DFT results

La2Pd2O7 in Fd-3m by hybrid DFT (HSE06) -> magnetic moment 0.00 μB per formula unit
BaTa$_{2}$O$_{3}$(AsO$_{4}$)$_{2}$ in R32 by DFT (r2SCAN) -> total magnetic moment per formula unit 0.00 μB
SrO$_{3}$ in P$\bar{4}$2$_{1}$m by rev-vdW-DF2 -> total spin moment 0.00 μB/formula unit
Cs$_{2}$Cu$_{5}$NiSe$_{6}$ in P$\bar{4}$m2 by DFT (r2SCAN) -> magnetic moment 0.00 μB/formula unit